DFT results

## MnPd6Sb2 (C2/m, monoclinic)
DFT (r2SCAN) results
logarithmic volume derivative of the magnetic moment: 0.24
hydrostatic bulk modulus: 136 GPa

## Ba2SrSiO (P4/mmm, tetragonal)
r2SCAN+rVV10 results
reflectance (λ = 450 nm): 36 %
reflectance (λ = 550 nm): 37 %
reflectance (λ = 633 nm): 36 %
reflectance (λ = 650 nm): 37 %

## Ba8AuIn2 (C2/m)
DFT (r2SCAN) results
shear modulus μ: 8.8 GPa
tensile modulus: 22.2 GPa
Poisson's coefficient ν: 0.26
D_calc: 5.12 g/cc
hydrostatic bulk modulus: 15.1 GPa
universal anisotropy factor AU: 0.80

## MgZn2Te3 (Cc, monoclinic), aluminum on the zinc site (Al_Zn), site at 0.0 0.42 -0.0, multiplicity 4, Wyckoff letter a
hybrid DFT (HSE06) results
E(−1/+1) - E_VBM: 2.31 eV
E_CBM - E(−1/+1): 0.27 eV

## ZrMoO5 (P21/c, monoclinic)
r2SCAN+rVV10 results
E_f: -2.74 eV per atom

## CsCd(SCN)3 (P21/c, monoclinic)
hybrid DFT (HSE06) results
calculated energy gap: 4.20 eV

## LiPtRhO4 (Imma, orthorhombic)
DFT (r2SCAN) results
electron effective mass me* along the b direction: 0.83 mₑ
conduction-band effective mass along a: 0.90 mₑ
electron effective mass along c: 1.0 mₑ

## CdI2-type RhTe2
r2SCAN+rVV10 results
magnetization M: 0.00 μB per atom